## Tl2MoO4 (C2)
r²SCAN+rVV10 results
Fröhlich α_h: 4.67
large hole polaron binding energy: 124.5 meV
Fröhlich polaron mass for holes: 4.109 m_0
total (electronic + ionic) dielectric constant used for polaron modeling: 17.6
mean LO-phonon energy E_LO: 25 meV